DFT results

formula & space group & system & method & result \\
\hline
monoclinic HoHP4O12 & P2_1/c, monoclinic & - & r2SCAN & E_form -2.51 eV/atom \\
orthorhombic CaZr2F11 & Ibam, orthorhombic & - & r2SCAN & saturation magnetization 0.055 T; spin polarization of the density of states at the Fermi level -100 % \\
cubic NiAsSe & P2_13, cubic & (210)-oriented surface, outermost layer a half-occupied layer of Ni, subsurface AsSe & r2SCAN & average surface stress (fxx + fyy)/2 (positive in tension) 0.1 N/m \\
Cs2Hg3S4 & Ibam & - & r²SCAN+rVV10 & bulk modulus K 28 GPa \\